DFT results

1. Heusler Au2MnAl: DFT-r2SCAN cell volume (16 atoms) 257.9 Å³, volume per atom 16.12 Å³
2. KLiSO [No. 156]: LAK cell volume (8 atoms) 163.6 Å³
3. antimony monohydride [No. 11]: PET-OMat-S+D3(BJ) (machine-learned potential) cell volume 78.32 Å³, number of atoms in the cell 4
4. Ni2CuInSb (nickel copper indium antimonide) [No. 156]: WC cell volume 79.06 Å³, number of atoms in the cell 5
5. BaHfV2O8 [C2/m]: DFT-r2SCAN cell volume 392.4 Å³, number of formula units Z 2
6. Pr5Fe2B6 (praseodymium iron boride) [No. 166]: DFT-r2SCAN cell volume (hexagonal axes, Z = 3) 656.8 Å³, volume per atom 16.84 Å³
7. YAsO3 [No. 160]: SCAN cell volume (hexagonal axes) 259.1 Å³, number of formula units Z 3
8. ε-FeSi [P213]: r2SCANh cell volume 88.96 Å³, number of atoms in the cell 8, volume per atom 11.12 Å³
9. TlSbSe2 [R3m]: DFT-r2SCAN cell volume (hexagonal axes, Z = 3) 350.3 Å³
10. IrPtAu2 intermetallic [No. 187]: DFT (LDA) cell volume 62.30 Å³, number of atoms in the cell 4
11. niobium indium carbide MAX phase: r2SCAN+rVV10 cell volume 125.4 Å³, number of atoms in the cell 8, volume per atom 15.68 Å³
12. RuCoSi4 (ruthenium cobalt silicide) [No. 166]: PET-OMat-S (machine-learned potential) cell volume (hexagonal axes) 252.8 Å³, number of formula units Z 3, volume per atom 14.05 Å³